Simulation summary

W$_2$MgO$_6$ [Pmn2$_1$, no. 31]
functional: r2SCAN+U
frequency of the highest phonon mode: 869 cm⁻¹
highest longitudinal-optic mode frequency at the Brillouin zone centre: 869 cm⁻¹
phonon band centre: 369 cm⁻¹
Θ$_D$ from the first moment of the phonon DOS: 709 K
largest phonon band gap: 73 cm⁻¹
zero-point vibrational energy (ZPVE): 68.7 meV atom⁻¹

Pt3AgB [C2/m]
functional: r2SCAN meta-GGA
d$_{NN}$(Pt–B): 2.14 Å
d$_{NN}$(Pt–Ag): 2.81 Å